Formula	Space group	Case	Functional	Energy of formation [eV per atom]
Zn$_{15}$PtO$_{16}$	Cm	spin polarization neglected	r2SCANh	-1.49
MgV4AlC2	P-6m2	-	r²SCAN	-0.44
ordered Cd$_{0.75}$Zn$_{0.25}$Se$_{0.5}$Te$_{0.5}$	Amm2	-	PET-OMAD-S (machine-learned potential)	-0.46
Ti3Zn	Pm-3n	-	HSE	-0.07
Ga$_{3}$B$_{4}$P$_{7}$	I-4m2	-	GGA-PBEsol	-0.22
La$_{4}$O$_{3}$N	Cmmm	-	r²SCAN	-2.72
TiMo$_{3}$	Immm	-	r²SCAN	-0.13
Ag$_{2}$V$_{2}$O$_{7}$	Fdd2	-	r²SCAN	-1.62
Ti$_{3}$Sb	Pm-3m	-	RPA@r2SCAN	-0.40